Q: What does r²SCAN give for CsBe2GaF8 (space group R-3m)?
A: The Be–F nearest-neighbor distance is 1.48 Å, the Ga–F nearest-neighbor distance is 1.88 Å and the Cs–F nearest-neighbor distance is 3.12 Å.

Q: What does r²SCAN give for tetragonal CoPt2Ti (space group P4/mmm)?
A: The Co–Pt nearest-neighbor distance is 2.70 Å and the Ti–Pt nearest-neighbor distance is 2.70 Å.

Task: estimate the r²SCAN result for monoclinic CeClO4Sb (space group C2/m).
Answer: Sb–O nearest-neighbor distance 1.88 Å, Ce–O nearest-neighbor distance 2.13 Å and Ce–Cl nearest-neighbor distance 2.79 Å

Task: estimate the r²SCAN+rVV10 result for CdSb (space group Pbca).
Answer: Cd–Sb nearest-neighbor distance 2.81 Å

Task: estimate the r²SCAN+rVV10 result for monoclinic Ag5Ba2GdSe6 (space group C2/m).
Answer: Ag–Se nearest-neighbor distance 2.52 Å, Gd–Se nearest-neighbor distance 2.90 Å and Ba–Se nearest-neighbor distance 3.27 Å

Q: What does r²SCAN give for TiNbPd (space group P4/nmm)?
A: The Ti–Pd nearest-neighbor distance is 2.66 Å and the shortest Nb–Nb distance is 2.75 Å.

Q: What does r²SCAN give for Li5Ba2As3 (space group Cmc21)?
A: The Li–As nearest-neighbor distance is 2.50 Å, the shortest Li–Li distance is 2.63 Å, the Li–Ba nearest-neighbor distance is 3.10 Å and the Ba–As nearest-neighbor distance is 3.25 Å.

Q: What does r²SCAN give for rhombohedral IrPt2Sc4 (space group R-3m)?
A: The Sc–Pt nearest-neighbor distance is 2.78 Å and the Sc–Ir nearest-neighbor distance is 2.80 Å.

Task: estimate the r²SCAN result for orthorhombic MgN4Ta2 (space group Cmcm).
Answer: Ta–N nearest-neighbor distance 1.97 Å and Mg–N nearest-neighbor distance 2.15 Å

Task: estimate the r²SCAN+U result for Sr7CaMn4Fe4O24 (space group R3m).
Answer: Fe–O nearest-neighbor distance 1.88 Å, Mn–O nearest-neighbor distance 1.90 Å, Ca–O nearest-neighbor distance 2.63 Å and Sr–O nearest-neighbor distance 2.69 Å

Q: What does r²SCAN give for orthorhombic Ni2S4V (space group Imma)?
A: The Ni–S nearest-neighbor distance is 2.16 Å and the V–S nearest-neighbor distance is 2.37 Å.

Q: What does r²SCAN give for rhombohedral Co3Mg2Sn (space group R-3m)?
A: The shortest Co–Co distance is 2.51 Å, the Co–Sn nearest-neighbor distance is 2.58 Å and the Mg–Co nearest-neighbor distance is 2.90 Å.